Compound; Symmetry; Functional; Remark; E_f [eV per atom]
Sc4Sb3Se; Pm-3m; DFT (r2SCAN); -; -1.31
Y4SiBiSe2; P2/m; r2SCAN+rVV10; -; -1.55
La6PdAu2; P2_1/c, monoclinic; DFT (r2SCAN); -; -0.55
Ba3Ag3Zn8; Immm, orthorhombic; DFT (r2SCAN); -; -0.17
ZrAuIn; P63/mmc; r2SCAN+SOC; doubtful: it includes the strain energy of another functional's geometry; -0.53
Sr2Au6ZnAl; C2/m, monoclinic; DFT (r2SCAN); -; -0.57
Sc2Pd6B; Fm-3m, cubic; hybrid DFT (HSE06); doubtful: it includes the strain energy of another functional's geometry; -0.97
Ti2Pd3In2; R-3m; DFT (r2SCAN); -; -0.49